First-principles data

When NaInGe [P4/nmm] is calculated with r²SCAN, the cell volume V is 150.9 Å³ and the number of atoms in the cell is 6. We ran SevenNet-0 (machine-learned potential) on TiMoN2 [P-3m1] and found that its cell volume V is 40.09 Å³ and its number of formula units Z is 1. We ran WC on beta-La and found that its cell volume V (4 atoms) is 136.4 Å³. When Ag2Ni [P-3m1] is calculated with vdW-DF2, the cell volume V (3 atoms) is 51.88 Å³.